Calculated properties

r²SCAN predicts that Cu6AuSi2 (space group C2/m) has a zz component of the Si electric-field-gradient tensor in its principal axis system of -1.18 ×10²¹ V/m² and an EFG asymmetry parameter η at the Si site of 0.80.

r2SCAN+rVV10 predicts that ZrTlRbBr6 (space group P-31c) has a zz component of the Rb electric-field-gradient tensor in its principal axis system of 1.77 ×10²¹ V/m², an EFG asymmetry parameter η at the Rb site of 0.00, an unsigned quadrupole coupling constant (QCC) of Rb of 5.70 MHz, a highest Rb NQR frequency of 2.85 MHz, a zz component of the Tl electric-field-gradient tensor in its principal axis system of 5.71 ×10²¹ V/m² and an EFG asymmetry parameter η at the Tl site of 0.00.

r2SCAN+rVV10 predicts that HfTlH2Cl8 (space group C2/m) has a zz component of the H electric-field-gradient tensor in its principal axis system of 1.77 ×10²¹ V/m², an EFG asymmetry parameter η at the H site of 0.05, an unsigned quadrupole coupling constant (QCC) of H of 0.122 MHz and a highest H NQR frequency of 0.093 MHz.

r²SCAN predicts that Sr2Ge3Si (space group Fmmm) has a zz component of the Si electric-field-gradient tensor in its principal axis system of 1.13 ×10²¹ V/m² and an EFG asymmetry parameter η at the Si site of 0.41.

r²SCAN predicts that MoPd2O6 (space group P42/mnm) has a zz component of the Mo electric-field-gradient tensor in its principal axis system of -11.6 ×10²¹ V/m², an EFG asymmetry parameter η at the Mo site of 0.24, an unsigned quadrupole coupling constant (QCC) of Mo of 6.16 MHz and a highest Mo NQR frequency of 1.83 MHz.

r2SCAN+U predicts that Na3Fe(AsO4)(BO3) (space group P21/m) has a zz component of the As electric-field-gradient tensor in its principal axis system of 1.14 ×10²¹ V/m², an EFG asymmetry parameter η at the As site of 0.41, an unsigned quadrupole coupling constant (QCC) of As of 8.58 MHz and a highest As NQR frequency of 4.41 MHz.

r²SCAN gives Ti4TaC4 (space group I4/m) a zz component of the Ti electric-field-gradient tensor in its principal axis system of 2.44 ×10²¹ V/m², an EFG asymmetry parameter η at the Ti site of 0.38, an unsigned quadrupole coupling constant (QCC) of Ti of 14.6 MHz, a highest Ti NQR frequency of 3.08 MHz, a zz component of the Ta electric-field-gradient tensor in its principal axis system of 63.4 ×10²¹ V/m² and an EFG asymmetry parameter η at the Ta site of 0.00.

r²SCAN gives AlCoY3S7 (space group P63) a zz component of the Y electric-field-gradient tensor in its principal axis system of -5.66 ×10²¹ V/m², an EFG asymmetry parameter η at the Y site of 0.22, a zz component of the Co electric-field-gradient tensor in its principal axis system of 11.3 ×10²¹ V/m², an EFG asymmetry parameter η at the Co site of 0.00, an unsigned quadrupole coupling constant (QCC) of Co of 115 MHz and a highest Co NQR frequency of 24.6 MHz.